Co3Al3Cr2O12 [R-3]
functional: r2SCAN+U
density: 5.19 g/cm³
energy above competing phases: 61 meV/atom

VCu2Ga5 [I4/mmm]
functional: DFT-r2SCAN
density: 7.69 g/cm³
energy above competing phases: 139 meV/atom
cohesive energy: 3.39 eV/atom
states at Fermi level: 0.31 per eV per atom

KSrMn3As3 [P4/nmm]
functional: DFT-r2SCAN
density: 4.69 g/cm³
energy above competing phases: 15 meV/atom
cohesive energy: 3.44 eV/atom

YNiZn [P-62m]
functional: DFT-r2SCAN
density: 6.69 g/cm³
energy above competing phases: 12 meV/atom
cohesive energy: 3.84 eV/atom
states at Fermi level: 0.75 per eV per atom

Cu5Ni2O7 [P-1]
functional: DFT-r2SCAN
density: 6.67 g/cm³
cohesive energy: 4.31 eV/atom

NdFeO3 [R-3c]
functional: DFT-r2SCAN
density: 7.00 g/cm³
energy above competing phases: 22 meV/atom
experiment: NdFeO3 (orthorhombic perovskite, Pnma): density 6.97 g/cm³ (X-ray density)

Lu2S3 [Pnma]
functional: DFT-PBE
density: 5.97 g/cm³
energy above competing phases: 28 meV/atom
cohesive energy: 5.51 eV/atom
experiment: Lu2S3 (corundum, R-3c): density 6.26 g/cm³

LaTiAsH [P4/nmm]
functional: DFT-r2SCAN
density: 6.03 g/cm³
cohesive energy: 4.55 eV/atom
states at Fermi level: 0.424 per eV per atom